At the r2SCAN+rVV10 level, NbS3-HP shows a plasma frequency along b of 3.28 eV, a plasma frequency along c of 0.25 eV and a highest plasma frequency of any direction of 3.28 eV.